First-principles data

hexagonal LiHoGe in P-62m | r2SCAN | bulk modulus: 66 GPa
BiCu3Se4 in I-42m | r2SCAN | states at Fermi level with spin-orbit coupling: 0.55 per eV per atom
monoclinic MnGeOTe in P2₁/m | r2SCAN | Neel temperature: 252 K | magnon bandwidth: 47 meV | fastest magnon speed: 23 km/s | slowest magnon speed: 6.4 km/s
monoclinic ScGa₂Al₃ in C2/c | r2SCAN | interband ε2 (0.5 eV): 100 | interband ε2 (0.75 eV): 72 | interband ε2 (1 eV): 57 | interband ε2 (1.25 eV): 52 | interband ε2 (1.5 eV): 45 | interband ε2 (2 eV): 37
cubic zinc aluminum telluride in Fd-3m | r²SCAN shifted to the HSE06 gap+SOC | direct absorption at 589 nm: 3.5 per μm | efficiency of an ideal solar cell 0.5 μm thick by direct absorption: 19.1 %
Sr3MnHf2O9 in P-3m1 | HSE06 | sizes of the largest moments within atomic spheres (Mn): 2.62 μB
Y4Ag2InAl in R-3m | r2SCAN | unscreened plasma energy of free electrons: 2.75 eV | lowest plasmon: 5.02 eV | plasmonic quality −ε1/ε2 at 633 nm: 0.08 | sunlight absorbed by an opaque piece: 48 % | daylight through a 10 nm film: 32 % | width of hyperbolic range: 0.00 eV
BaY2AgAu2In3 in Amm2 | r2SCAN | unscreened plasma energy of free electrons: 3.52 eV | least unscreened plasma energy over polarisations: 2.50 eV | lowest plasmon: 11.45 eV | plasmonic quality −ε1/ε2 at 633 nm: 0.19 | sunlight absorbed by an opaque piece: 39 % | daylight through a 10 nm film: 25 %